Task: estimate the HSE06 result for a Si antisite on the C site next to an interstitial O atom in 4H-silicon carbide (No. 186).
Answer: defect magnetic moment μ in the q = +2 state 0 μ_B, defect magnetic moment μ in the q = 0 state 0 μ_B and defect magnetic moment μ in the q = -2 state 0 μ_B

Task: estimate the HSE06 result for an Al monovacancy in theta-alumina (remark: v_Al(-3) may not be converged).
Answer: defect magnetic moment μ in the q = -3 state 0 μ_B